First-principles data

## Zn3InGaO6 in R3m
PBEsol results
unit cell volume (hexagonal axes, 33 atoms): 387.7 Å³

## CsTlI2 in R3m
LDA results
unit cell volume (hexagonal axes, 12 atoms): 533.0 Å³

## LaCoNiGe2 in #119
r2SCAN results
unit cell volume: 173.9 Å³
number of formula units Z: 2

## La3AlC in #221
SevenNet-0 (machine-learned potential) results
unit cell volume (5 atoms): 141.1 Å³

## Zr2PdAu3 in #99
MACE-MPA-0 (machine-learned potential) results
unit cell volume (6 atoms): 112.9 Å³

## SnGe in #44
MACE-MPA-0 (machine-learned potential) results
unit cell volume: 583.0 Å³
number of formula units Z: 10

## CuMg14HgO16 in #47
r2SCAN+U results
unit cell volume: 311.4 Å³
number of formula units Z: 1

## PbCu2SiSe2Te2 in #5
optB86b-vdW+U results
unit cell volume (Z = 2): 400.0 Å³

## KMgPd2H6 in Fm-3m
r2SCAN results
unit cell volume: 391.2 Å³
number of atoms in the cell: 40

## rhombohedral lanthanum gallate in #167
PBEsol results
unit cell volume (hexagonal axes, Z = 6): 351.1 Å³
volume per atom: 11.70 Å³

## GaB4As2P2Sb in #1
LDA results
unit cell volume: 146.8 Å³
number of atoms in the cell: 10

## LaRhGa3 in #107
r2SCAN results
unit cell volume (Z = 2): 197.6 Å³
volume per atom: 19.76 Å³